{"formula": "ScPdIn₂", "sg": "No. 139", "xc": "r2SCAN", "Re εr at 633 nm wavelength": -8.3, "Im(ε) at 633 nm": 20}